Crystal, Space group, Method, ΔHf [eV per atom]
Ba3Po4Sr, "Pm-3m, no. 221", PET-MAD-S 1.6 (machine-learned potential), -1.86